{"compound": "Y2ScZrP4", "space_group": "P2/m", "method": "r2SCAN", "remark": "metallic, and in good metals electrons carry most of the heat", "electron thermal conductivity ke at 300 K (WF law) [W/(m K)]": 43, "Pugh's ratio B/G": 1.44, "longitudinal sound velocity vL [km s⁻¹]": 6.80, "transverse acoustic velocity [km s⁻¹]": 4.08, "average sound velocity [km s⁻¹]": 4.52, "characteristic Debye temperature Θ [K]": 491, "lower limit of lattice thermal conductivity [W/(m K)]": 1.1}
{"compound": "CuHfPdRh", "space_group": "Pmmm", "method": "r2SCAN", "remark": "metallic, and in good metals electrons carry most of the heat", "electron thermal conductivity ke at 300 K (WF law) [W/(m K)]": 42, "Pugh's ratio B/G": 2.24, "longitudinal sound velocity vL [km s⁻¹]": 4.98, "transverse acoustic velocity [km s⁻¹]": 2.63, "average sound velocity [km s⁻¹]": 2.95, "characteristic Debye temperature Θ [K]": 357, "lower limit of lattice thermal conductivity [W/(m K)]": 0.94}
{"compound": "Cu2LaNi3", "space_group": "P6/mmm", "method": "r2SCAN", "remark": "metallic, and in good metals electrons carry most of the heat", "electron thermal conductivity ke at 300 K (WF law) [W/(m K)]": 41, "Pugh's ratio B/G": 2.47, "longitudinal sound velocity vL [km s⁻¹]": 4.97, "transverse acoustic velocity [km s⁻¹]": 2.55, "average sound velocity [km s⁻¹]": 2.86, "characteristic Debye temperature Θ [K]": 349, "lower limit of lattice thermal conductivity [W/(m K)]": 0.94, "lab value": "Debye temperature 349.3 K (Haucke compound, polycrystal, calorimetric, low-temperature calorimetry)"}
{"compound": "GeAsTe3", "space_group": "P21/m", "system": "at 300 K", "method": "r2SCAN+rVV10", "remark": "metallic, and in good metals electrons carry most of the heat; the lattice part leaves out scattering by electrons, so may be too high", "κe at 300 K (Wiedemann–Franz, r2SCAN) [W/(m K)]": 5.2, "a-axis lattice thermal conductivity of a single 100 nm grain [W/(m K)]": 0.38, "intragranular κ_lat along the b axis (grain size 100 nm) [W/(m K)]": 0.99, "grain-interior phonon thermal conductivity parallel to c at 100 nm grain size [W/(m K)]": 0.57}
{"compound": "NiAs-type IrSb", "method": "r2SCAN", "remark": "metallic, and in good metals electrons carry most of the heat", "electron thermal conductivity ke at 300 K (WF law) [W/(m K)]": 32, "Pugh's ratio B/G": 2.67, "longitudinal sound velocity vL [km s⁻¹]": 4.48, "transverse acoustic velocity [km s⁻¹]": 2.24, "average sound velocity [km s⁻¹]": 2.51, "characteristic Debye temperature Θ [K]": 278, "lower limit of lattice thermal conductivity [W/(m K)]": 0.69}
{"compound": "BaP2Ru2", "space_group": "I4/mmm", "method": "r2SCAN", "remark": "metallic, and in good metals electrons carry most of the heat", "electron thermal conductivity ke at 300 K (WF law) [W/(m K)]": 35, "Pugh's ratio B/G": 1.87, "longitudinal sound velocity vL [km s⁻¹]": 5.00, "transverse acoustic velocity [km s⁻¹]": 2.80, "average sound velocity [km s⁻¹]": 3.11, "characteristic Debye temperature Θ [K]": 342, "lower limit of lattice thermal conductivity [W/(m K)]": 0.80}
{"compound": "B19 IrW", "system": "absolute temperature 300 K", "method": "r2SCAN", "remark": "metallic, and in good metals electrons carry most of the heat; the lattice part leaves out scattering by electrons, so may be too high", "electron thermal conductivity ke at 300 K (WF law) [W/(m K)]": 62, "lattice thermal conductivity [W/(m K)]": 41, "κ_lat without phonon-isotope scattering [W/(m K)]": 45, "lattice thermal conductivity at a grain size of 100 nm [W/(m K)]": 24, "lattice component of thermal diffusivity [mm²/s]": 15, "isochoric volumetric heat capacity [MJ/(m³ K)]": 2.67, "specific-heat-weighted anharmonic phonon linewidth in percent of frequency": 0.19}
{"compound": "CMgTi2", "space_group": "P63/mmc", "method": "r2SCAN", "remark": "metallic, and in good metals electrons carry most of the heat", "electron thermal conductivity ke at 300 K (WF law) [W/(m K)]": 37, "Pugh's ratio B/G": 2.35, "longitudinal sound velocity vL [km s⁻¹]": 6.75, "transverse acoustic velocity [km s⁻¹]": 3.52, "average sound velocity [km s⁻¹]": 3.94, "characteristic Debye temperature Θ [K]": 470, "lower limit of lattice thermal conductivity [W/(m K)]": 1.2}